{"compound": "sodium tetratitanate", "space_group": "No. 12", "method": "DFT (r2SCAN)", "magnetic moment [μB per atom]": 0.00}
{"compound": "Be2C6N6Os", "space_group": "No. 71", "method": "r²SCAN+rVV10", "magnetic moment [μB per atom]": 0.00}
{"compound": "Na3TaTe4", "space_group": "No. 217", "method": "r²SCAN+rVV10", "magnetic moment [μB per atom]": 0.00}
{"compound": "CdNa2O2", "space_group": "No. 30", "method": "DFT (r2SCAN)", "magnetic moment [μB per atom]": 0.00}